{"formula": "Sn2Zn2Ba", "sg": "P4/nmm", "experiment": "density = 6.63 g/cm³ (CaBe2Ge2 type, measured density)", "xc": "DFT (r2SCAN)", "calculated density [g cm⁻³]": 6.56}
{"formula": "amorphous Te-As-Sb (35 at.% As and 12 at.% Sb, balance Te)", "xc": "r2SCAN+rVV10", "remark": "a learned potential made the glass", "mass density (ρ) [g cm⁻³]": 5.49}
{"formula": "wurtzite-derived magnesium germanium nitride", "experiment": "density = 4.41 g/cm³ (X-ray density, X-ray powder diffraction)", "xc": "DFT (r2SCAN)", "calculated density [g cm⁻³]": 4.42, "ΔE vs. competing phases [meV atom⁻¹]": -255, "atomisation energy per atom [eV per atom]": 4.53}
{"formula": "Al4RhFe3", "sg": "P4/mmm", "xc": "DFT (r2SCAN)", "calculated density [g cm⁻³]": 6.14, "ΔE vs. competing phases [meV atom⁻¹]": 40, "atomisation energy per atom [eV per atom]": 4.66, "Fermi-level density of states [per eV per atom]": 0.26}
{"formula": "Y2TeS2", "sg": "Immm", "xc": "r2SCAN+rVV10", "calculated density [g cm⁻³]": 4.11, "ΔE vs. competing phases [meV atom⁻¹]": 15, "atomisation energy per atom [eV per atom]": 5.63}
{"formula": "CdSb2O6", "sg": "P-31m", "xc": "r2SCAN+rVV10", "calculated density [g cm⁻³]": 6.57, "ΔE vs. competing phases [meV atom⁻¹]": 5, "atomisation energy per atom [eV per atom]": 4.27}
{"formula": "Ag2B", "sg": "Immm", "case": "pressurized to 4 GPa", "xc": "DFT (r2SCAN)", "calculated density [g cm⁻³]": 8.835, "mean NN distance [Å]": 2.398, "average distance from the Ag site to its 3 nearest neighbors [Å]": 2.399}
{"formula": "AlBiSrBaO6", "sg": "I-4", "xc": "DFT (r2SCAN)", "calculated density [g cm⁻³]": 7.11, "atomisation energy per atom [eV per atom]": 5.13}
{"formula": "Sr5BaAs3", "sg": "P-1", "xc": "DFT (r2SCAN)", "calculated density [g cm⁻³]": 4.09, "ΔE vs. competing phases [meV atom⁻¹]": 12, "atomisation energy per atom [eV per atom]": 3.31}
{"formula": "Ga2TeF4", "sg": "P21/c", "xc": "r2SCAN+rVV10", "calculated density [g cm⁻³]": 5.08, "atomisation energy per atom [eV per atom]": 4.02}
{"formula": "Al4V8CN3", "sg": "P-3m1", "xc": "DFT (r2SCAN)", "calculated density [g cm⁻³]": 5.07}
{"formula": "amorphous titanium niobium tantalum bismuth oxide (Nb/(Ti+Nb+Ta+Bi) = 0.26, Ta/(Ti+Nb+Ta+Bi) = 0.24, Bi/(Ti+Nb+Ta+Bi) = 0.2)", "xc": "r2SCAN+rVV10", "remark": "a learned potential made the glass", "mass density (ρ) [g cm⁻³]": 6.01}
{"formula": "chalcopyrite SnMgSb2", "xc": "DFT (r2SCAN)", "calculated density [g cm⁻³]": 4.62, "ΔE vs. competing phases [meV atom⁻¹]": 6, "atomisation energy per atom [eV per atom]": 2.73}
{"formula": "amorphous Fe-Mn-Ta-Mo (17 at.% Mn, 16 at.% Ta and 8 at.% Mo, balance Fe)", "xc": "DFT (r2SCAN)", "remark": "a learned potential made the glass", "mass density (ρ) [g cm⁻³]": 9.751, "average CN": 12.76, "average bond length [Å]": 2.693, "formation energy E_f [eV per atom]": 0.181}
{"formula": "amorphous S-Te-Sb-Ge (32 at.% Te, 15 at.% Sb and 9 at.% Ge, balance S)", "xc": "r2SCAN+rVV10", "remark": "a learned potential made the glass", "mass density (ρ) [g cm⁻³]": 4.42}
{"formula": "CaCuSb", "sg": "P63/mmc", "xc": "DFT (r2SCAN)", "calculated density [g cm⁻³]": 5.35, "ΔE vs. competing phases [meV atom⁻¹]": -63, "atomisation energy per atom [eV per atom]": 3.63}